Simulation summary

Formula  Symmetry  Functional  Result
LiMg₂IO₆  #146  r2SCAN meta-GGA  clamped-ion dielectric permittivity ε(∞) 3.09; wavenumber of the lowest optical phonon at the Γ point 190 cm^-1; max. Gamma-point phonon frequency (incl. LO/TO splitting) 779 cm^-1
CaNb2O6  P-3  HSE06 hybrid DFT  clamped-ion dielectric permittivity ε(∞) 3.87; wavenumber of the lowest optical phonon at the Γ point 130 cm^-1; max. Gamma-point phonon frequency (incl. LO/TO splitting) 820 cm^-1
SrCdAsH  P3m1  r2SCAN meta-GGA  clamped-ion dielectric permittivity ε(∞) 8.76; wavenumber of the lowest optical phonon at the Γ point 98 cm^-1; max. Gamma-point phonon frequency (incl. LO/TO splitting) 1236 cm^-1; mean polar phonon frequency 130 cm^-1
Li₂O₂ (lithium oxide)  #64  r2SCAN meta-GGA  clamped-ion dielectric permittivity ε(∞) 2.61; frequency of the lowest-lying optical mode -94 cm^-1; max. Gamma-point phonon frequency (incl. LO/TO splitting) 916 cm^-1